Computed values

| Compound | Space group | Case | Theory | Remark | Mean electron mass [m_e] | experimental value |
|---|---|---|---|---|---|---|
| anatase titanium(IV) oxide | I41/amd | pressure: 2.5 GPa | GFN1-xTB (tight binding) | doubtful | 1.01 | TiO2 (anatase, I41/amd) at ambient pressure: electron mass = 1 m_e (single crystal) |
| ordered Na0.25Li1.75Se | P-43m | - | GGA-PBEsol | - | 0.40 | - |
| ordered Mg0.25Zn0.75Te | Cm | - | GGA-PBE | - | 0.10 | - |
| YGaN2 | P3m1 | -1.5% biaxial strain in the (11-20) plane | GGA-PBEsol | - | 0.14 | - |
| antifluorite dirubidium sulfide | Fm-3m | pressure: 4 GPa | r2SCAN+rVV10 | - | 0.35 | - |
| ordered Ga0.5Al0.5P | P-4m2 | +2.4% (110) biaxial strain | r²SCAN | - | 0.34 | - |
| PbSnSSe | Amm2 | -3% uniaxial strain along [100] | rev-vdW-DF2 | doubtful: the result may have an error that comes from the set-up or the analysis | 0.21 | - |
| LiBSnO4 | I-4 | - | GGA-PBEsol | - | 0.54 | - |